Simulation summary

We ran vdW-DF-C09 on tetragonal K2CaGeO4 (space group I-4, No. 82) and found that its volume per atom is 17.0 A^3/atom.
When orthorhombic ZnCrN2 (space group Pna2_1, No. 33) is calculated with HSE06, the calculated E_g (direct) is 0.55 eV.
We ran r2SCAN on the P-Cd pair (P_N–Cd_Ga) in GaN (remark: Cd_Ga–P_N(+4) can rearrange into a lower defect; Cd_Ga–P_N(+4) may not be converged; Cd_Ga–P_N can rearrange into a lower defect) and found that its transition level ε(4+/0) measured from the VBM is -0.08 eV.
We ran r²SCAN+rVV10 on Ho(0001) [P6_3/mmc]/ZrCoBi(110) [F-43m] and found that its minimum interfacial distance is 2.62 Å and its interfacial dipole energy is -0.23 eV.
When AgZn3GaS5 (space group P1) is calculated with r2SCAN, the max. longitudinal piezo coefficient e is 0.19 C m⁻², the maximum longitudinal piezoelectric strain coefficient is 2.4 pC/N, the maximum shear piezoelectric charge constant is 4.7 pC/N, the absolute hydrostatic piezoelectric constant d_h is 0.7 pC/N, the maximum longitudinal g coefficient is 30.8 mV m/N and the largest squared thickness coupling factor is 0.3 %.
When hexagonal TbZnSn (space group P6_3/mmc, No. 194) is calculated with r2SCAN, the elastic constant C11 is 154 GPa, the elastic constant C12 is 48.0 GPa, the elastic constant C13 is 44.9 GPa, the elastic constant C33 is 85.8 GPa and the elastic constant C44 is 61.0 GPa.
We ran anisotropic Eliashberg theory in PBEsol on orthorhombic Ti10Ga3Sb3 (space group Fmm2, No. 42) and found that its T_c obtained by solving the anisotropic Eliashberg equations is 0.2 K.
When Ge(111) with a La overlayer is calculated with r²SCAN with HSE06 band edges, the n-SBH is 0.45 eV and the p-SBH is 0.20 eV.